Calculations on intermetallic Ti<sub>3</sub>Pt (Pm-3n) with SevenNet-0 (machine-learned potential) yield a unit cell volume of 128.2 Å³, a number of formula units Z of 2 and a volume per atom of 16.02 Å³.
Calculations on intermetallic Hf<sub>3</sub>Zr (Pm-3m) with LDA yield a unit cell volume of 83.76 Å³ and a number of formula units Z of 1.
With MS-PBEl, we obtain for Fe4HfSi3 (P4/mmm) a unit cell volume of 91.22 Å³, a number of atoms in the cell of 8 and a volume per atom of 11.40 Å³.
With r²SCAN, we obtain for SrWO4 (P21/c) a unit cell volume of 376.6 Å³ and a number of formula units Z of 4.
With PET-MAD-S 1.6 (machine-learned potential), we obtain for In5P3As2 (Cm) a unit cell volume (20 atoms) of 535.3 Å³ and a volume per atom of 26.76 Å³.
With GFN1-xTB (tight binding), we obtain for SiSn (P-6m2) a unit cell volume of 109.0 Å³, a number of atoms in the cell of 4 and a volume per atom of 27.25 Å³.
With HSEsol, we obtain for copper gallium aluminum telluride (Cu<sub>2</sub>GaAlTe<sub>4</sub>) (I-4) a unit cell volume of 428.0 Å³, a number of formula units Z of 2 and a volume per atom of 26.75 Å³.
With PBEsol, we obtain for AlAs<sub>3</sub>Ga<sub>2</sub>InP (Pm) a unit cell volume of 186.6 Å³, a number of formula units Z of 1 and a volume per atom of 23.33 Å³.
With SevenNet-l3i5 (machine-learned potential), we obtain for Sc2CrCo3 (C2/m) a unit cell volume of 165.3 Å³, a number of formula units Z of 2 and a volume per atom of 13.78 Å³.
Calculations on H<sub>2</sub>KO<sub>4</sub>P (Fdd2) with MACE-MPA-0 (machine-learned potential) yield a unit cell volume of 817.0 Å³ and a number of atoms in the cell of 64.
Calculations on indium gallium nitride (InGa<sub>7</sub>N<sub>8</sub>) (P3m1) with HSE06 yield a unit cell volume of 187.2 Å³ and a number of atoms in the cell of 16.
With PET-OMat-S (machine-learned potential), we obtain for Mn2AlGa (P4/mmm) a unit cell volume (4 atoms) of 51.65 Å³.